Simulation summary

A N dopant on an O site in BiScO3 (bismuth scandium oxide) (space group R3c) was studied in r2SCAN with HSE06 band edges (remark: further charges may be stable), where its ZPL of the conduction-band-to-defect transition (initial charge state 0) equals 2.94 eV, its lattice relaxation energy for electron capture by the 0 charge state equals 0.90 eV, its average phonon energy ⟨ħω⟩ for electron trapping at a defect of charge 0 equals 48 meV, its lower-bound estimate of the Huang–Rhys parameter S for electron trapping in charge state 0 equals 18.8, its classical NMP barrier (e⁻ capture, initial charge state 0) equals 1.16 eV and its luminescence peak if a centre of charge 0 captures an electron radiatively equals 2.04 eV. An Er dopant on a Na site in TaSmNaKO5 (space group P4/nmm) was studied in r2SCAN with HSE06 band edges (remark: further charges may be stable), where its 0–0 transition energy for hole capture starting from charge state +1 equals 4.14 eV, its mean phonon energy ħω for hole capture at q = +1 equals 55 meV and its peak emission energy Eem for hole capture at charge +1 (if radiative) equals 2.96 eV. Within r2SCAN with HSE06 band edges, a Ba-on-Ag antisite defect in V2MgAg2BaO8 (space group P-3) (remark: further charges may be stable) is found to have a 0–0 transition energy for hole capture starting from charge state 0 of 3.54 eV, a dFC (hole capture, initial charge state 0) of 0.89 eV, a mean phonon energy ħω for hole capture at q = 0 of 73 meV, a Huang–Rhys factor (lower bound) for hole capture in the 0 charge state of 12.2, a classical NMP hole-capture barrier (initial charge state 0) of 1.96 eV and a peak emission energy Eem for hole capture at charge 0 (if radiative) of 2.64 eV. Within r2SCAN with HSE06 band edges, interstitial H in BaMo4O8(PO4)2 (space group I-42m) is found to have a 0–0 transition energy for hole capture starting from charge state 0 of 2.06 eV, a dFC (hole capture, initial charge state 0) of 0.60 eV, a mean phonon energy ħω for hole capture at q = 0 of 85 meV, a Huang–Rhys factor (lower bound) for hole capture in the 0 charge state of 7.1, a classical NMP hole-capture barrier (initial charge state 0) of 0.89 eV and a peak emission energy Eem for hole capture at charge 0 (if radiative) of 1.46 eV. Within r2SCAN+rVV10 with HSE06 band edges, a P dopant on a S site in TiBa2S4 (space group P21/m) (2e site (0.63, 0.25, 0.95)) is found to have a ZPL of the conduction-band-to-defect transition (initial charge state 0) of 1.88 eV, a lattice relaxation energy for electron capture by the 0 charge state of 0.62 eV, an average phonon energy ⟨ħω⟩ for electron trapping at a defect of charge 0 of 28 meV, a lower-bound estimate of the Huang–Rhys parameter S for electron trapping in charge state 0 of 22.1, a classical NMP barrier (e⁻ capture, initial charge state 0) of 0.64 eV and a luminescence peak if a centre of charge 0 captures an electron radiatively of 1.26 eV. A vacancy on the H sublattice in C16H12N2O8 (space group P-1) (Wyck. 2i, x/a = 0.24, y/b = 0.62, z/c = 0.99) was studied in r2SCAN+rVV10 with HSE06 band edges, where its 0–0 transition energy for hole capture starting from charge state 0 equals 2.10 eV, its dFC (hole capture, initial charge state 0) equals 1.48 eV, its mean phonon energy ħω for hole capture at q = 0 equals 87 meV and its classical NMP hole-capture barrier (initial charge state 0) equals 0.07 eV. Within r2SCAN with HSE06 band edges, a vacancy on the N sublattice in Zr3N4 (trizirconium tetranitride) (space group Pnma) (Wyckoff position 4c at (0.01, 0.25, 0.77)) (remark: further charges may be stable) is found to have a 0–0 transition energy for hole capture starting from charge state +2 of 1.18 eV, a dFC (hole capture, initial charge state +2) of 0.45 eV, a mean phonon energy ħω for hole capture at q = +2 of 50 meV, a Huang–Rhys factor (lower bound) for hole capture in the +2 charge state of 9.0, a classical NMP hole-capture barrier (initial charge state +2) of 0.29 eV and a peak emission energy Eem for hole capture at charge +2 (if radiative) of 0.72 eV. Pt in an interstitial position in ZB gallium monoarsenide was studied in r2SCAN with HSE06 band edges (remark: further charges may be stable), where its ZPL of the conduction-band-to-defect transition (initial charge state +1) equals 1.10 eV, its lattice relaxation energy for electron capture by the +1 charge state equals 0.14 eV, its average phonon energy ⟨ħω⟩ for electron trapping at a defect of charge +1 equals 20 meV, its lower-bound estimate of the Huang–Rhys parameter S for electron trapping in charge state +1 equals 7.2, its classical NMP barrier (e⁻ capture, initial charge state +1) equals 1.59 eV and its luminescence peak if a centre of charge +1 captures an electron radiatively equals 0.96 eV. Within r2SCAN with HSE06 band edges, a vacancy on the P sublattice in SnCd2GeP4 (space group I-4) is found to have a ZPL of the conduction-band-to-defect transition (initial charge state +1) of 0.83 eV, a lattice relaxation energy for electron capture by the +1 charge state of 0.25 eV, an average phonon energy ⟨ħω⟩ for electron trapping at a defect of charge +1 of 24 meV, a lower-bound estimate of the Huang–Rhys parameter S for electron trapping in charge state +1 of 10.5, a classical NMP barrier (e⁻ capture, initial charge state +1) of 0.33 eV and a luminescence peak if a centre of charge +1 captures an electron radiatively of 0.58 eV. An O-on-Cl antisite defect in VCa2O4Cl (space group Pbcm) was studied in r2SCAN with HSE06 band edges, where its 0–0 transition energy for hole capture starting from charge state -1 equals 2.58 eV, its dFC (hole capture, initial charge state -1) equals 1.29 eV, its mean phonon energy ħω for hole capture at q = -1 equals 42 meV, its Huang–Rhys factor (lower bound) for hole capture in the -1 charge state equals 30.9, its classical NMP hole-capture barrier (initial charge state -1) equals 0.32 eV and its peak emission energy Eem for hole capture at charge -1 (if radiative) equals 1.29 eV. Within r2SCAN with HSE06 band edges, a vacancy on the Sn sublattice in Sn2Zn2AsP3 (space group C2) (remark: further charges may be stable) is found to have a ZPL of the conduction-band-to-defect transition (initial charge state +2) of 1.23 eV, a lattice relaxation energy for electron capture by the +2 charge state of 0.50 eV, a luminescence peak if a centre of charge +2 captures an electron radiatively of 0.72 eV and a spectral width of the emission at T = 300 K (e⁻ capture, initial q = +2) of 0.39 eV. Within r2SCAN with HSE06 band edges, a vacancy on the S sublattice in Mo3MgS4 (space group P-1) (Wyck. 2i, x/a = 0.4, y/b = 0.21, z/c = 0.14) is found to have a 0–0 transition energy for hole capture starting from charge state -1 of 1.47 eV, a dFC (hole capture, initial charge state -1) of 0.38 eV, a mean phonon energy ħω for hole capture at q = -1 of 16 meV, a Huang–Rhys factor (lower bound) for hole capture in the -1 charge state of 23.0, a classical NMP hole-capture barrier (initial charge state -1) of 0.79 eV and a peak emission energy Eem for hole capture at charge -1 (if radiative) of 1.09 eV. Within r2SCAN with HSE06 band edges, the F self-interstitial in ZrPO4F (space group C2/c) is found to have a ZPL of the conduction-band-to-defect transition (initial charge state 0) of 5.20 eV, a lattice relaxation energy for electron capture by the 0 charge state of 2.50 eV, an average phonon energy ⟨ħω⟩ for electron trapping at a defect of charge 0 of 62 meV, a classical NMP barrier (e⁻ capture, initial charge state 0) of 0.73 eV, a luminescence peak if a centre of charge 0 captures an electron radiatively of 2.70 eV and a spectral width of the emission at T = 300 K (e⁻ capture, initial q = 0) of 1.02 eV. Within r2SCAN+rVV10 with HSE06 band edges, a Cl dopant on an O site in C4H4CaO6 (anhydrous calcium tartrate) (space group C2/c) (8f lattice site located at 0.1, 0.46, 0.8) is found to have a 0–0 transition energy for hole capture starting from charge state 0 of 3.65 eV, a dFC (hole capture, initial charge state 0) of 2.57 eV, a mean phonon energy ħω for hole capture at q = 0 of 61 meV, a Huang–Rhys factor (lower bound) for hole capture in the 0 charge state of 42.5, a classical NMP hole-capture barrier (initial charge state 0) of 0.11 eV and a peak emission energy Eem for hole capture at charge 0 (if radiative) of 1.08 eV. A Cr dopant on a Sn site in SnTiCa2Si2O10 (space group P-1) was studied in r2SCAN with HSE06 band edges, where its 0–0 transition energy for hole capture starting from charge state -1 equals 2.63 eV, its dFC (hole capture, initial charge state -1) equals 0.97 eV, its mean phonon energy ħω for hole capture at q = -1 equals 95 meV, its Huang–Rhys factor (lower bound) for hole capture in the -1 charge state equals 10.3, its classical NMP hole-capture barrier (initial charge state -1) equals 0.71 eV and its peak emission energy Eem for hole capture at charge -1 (if radiative) equals 1.66 eV. Within r2SCAN with HSE06 band edges, a vacancy on the vanadium sublattice in brannerite-type zinc metavanadate (remark: further charges may be stable) is found to have a 0–0 transition energy for hole capture starting from charge state -5 of 2.27 eV, a dFC (hole capture, initial charge state -5) of 0.43 eV, a mean phonon energy ħω for hole capture at q = -5 of 52 meV, a Huang–Rhys factor (lower bound) for hole capture in the -5 charge state of 8.2, a classical NMP hole-capture barrier (initial charge state -5) of 1.98 eV and a peak emission energy Eem for hole capture at charge -5 (if radiative) of 1.84 eV. A La dopant on a Ca site in double perovskite calcium magnesium tungstate was studied in r2SCAN with HSE06 band edges (remark: further charges may be stable), where its 0–0 transition energy for hole capture starting from charge state 0 equals 3.95 eV, its dFC (hole capture, initial charge state 0) equals 0.92 eV, its mean phonon energy ħω for hole capture at q = 0 equals 81 meV, its Huang–Rhys factor (lower bound) for hole capture in the 0 charge state equals 11.5, its classical NMP hole-capture barrier (initial charge state 0) equals 2.48 eV and its peak emission energy Eem for hole capture at charge 0 (if radiative) equals 3.03 eV. Within r2SCAN with HSE06 band edges, a Nb dopant on a Ti site in double perovskite lanthanum magnesium titanate (remark: further charges may be stable) is found to have a 0–0 transition energy for hole capture starting from charge state 0 of 4.16 eV, a mean phonon energy ħω for hole capture at q = 0 of 73 meV and a peak emission energy Eem for hole capture at charge 0 (if radiative) of 3.26 eV. S vacancy in RbDyS2 (space group R-3m) was studied in r2SCAN+rVV10 with HSE06 band edges (remark: further charges may be stable), where its 0–0 transition energy for hole capture starting from charge state +1 equals 1.77 eV, its dFC (hole capture, initial charge state +1) equals 0.70 eV, its mean phonon energy ħω for hole capture at q = +1 equals 21 meV, its Huang–Rhys factor (lower bound) for hole capture in the +1 charge state equals 33.0, its classical NMP hole-capture barrier (initial charge state +1) equals 0.41 eV and its peak emission energy Eem for hole capture at charge +1 (if radiative) equals 1.07 eV. Within r2SCAN+rVV10 with HSE06 band edges, a Na dopant on a W site in 2H-tungsten(IV) selenide is found to have a 0–0 transition energy for hole capture starting from charge state -2 of 0.91 eV, a dFC (hole capture, initial charge state -2) of 0.06 eV, a peak emission energy Eem for hole capture at charge -2 (if radiative) of 0.85 eV and a full width at half maximum of the emission band at 300 K for hole capture at charge -2 of 0.13 eV. Within r2SCAN with HSE06 band edges, a La dopant on a Sr site in tetragonal strontium molybdate(VI) (remark: further charges may be stable) is found to have a 0–0 transition energy for hole capture starting from charge state 0 of 4.01 eV, a dFC (hole capture, initial charge state 0) of 0.96 eV, a mean phonon energy ħω for hole capture at q = 0 of 82 meV, a Huang–Rhys factor (lower bound) for hole capture in the 0 charge state of 11.6, a classical NMP hole-capture barrier (initial charge state 0) of 2.44 eV and a peak emission energy Eem for hole capture at charge 0 (if radiative) of 3.05 eV. A Nb dopant on a Hf site in Hf2ON2 (space group P1) (on the 1a site, fractional coordinates 0.51, 0.0, 0.49) was studied in r2SCAN with HSE06 band edges, where its 0–0 transition energy for hole capture starting from charge state 0 equals 2.50 eV, its dFC (hole capture, initial charge state 0) equals 0.59 eV, its mean phonon energy ħω for hole capture at q = 0 equals 70 meV, its Huang–Rhys factor (lower bound) for hole capture in the 0 charge state equals 8.4 and its peak emission energy Eem for hole capture at charge 0 (if radiative) equals 1.91 eV. An Al dopant on a Si site in bridgmanite (magnesium metasilicate) was studied in r2SCAN with HSE06 band edges (remark: further charges may be stable), where its ZPL of the conduction-band-to-defect transition (initial charge state 0) equals 6.62 eV, its lattice relaxation energy for electron capture by the 0 charge state equals 1.41 eV, its average phonon energy ⟨ħω⟩ for electron trapping at a defect of charge 0 equals 80 meV, its lower-bound estimate of the Huang–Rhys parameter S for electron trapping in charge state 0 equals 17.7, its classical NMP barrier (e⁻ capture, initial charge state 0) equals 4.81 eV and its luminescence peak if a centre of charge 0 captures an electron radiatively equals 5.21 eV. Within r2SCAN with HSE06 band edges, a Ga-on-Sr antisite defect in Ga2SrGe2O8 (space group P21/c) is found to have a 0–0 transition energy for hole capture starting from charge state 0 of 2.90 eV, a dFC (hole capture, initial charge state 0) of 1.44 eV, a mean phonon energy ħω for hole capture at q = 0 of 45 meV, a classical NMP hole-capture barrier (initial charge state 0) of 0.37 eV, a peak emission energy Eem for hole capture at charge 0 (if radiative) of 1.46 eV and a full width at half maximum of the emission band at 300 K for hole capture at charge 0 of 0.72 eV.